{"compound": "monoclinic C16H6O8Zn2 (110) surface", "space_group": "C2/c, monoclinic", "system": "top layer O, then O and H, from the bulk band edges", "method": "r²SCAN+rVV10", "surface electron affinity [eV]": 3.1}
{"compound": "Ni3O4", "space_group": "Cmmm", "system": "(201) surface, ending in O over Ni3O2, from the bulk band edges", "method": "r²SCAN+U", "surface electron affinity [eV]": 5.0}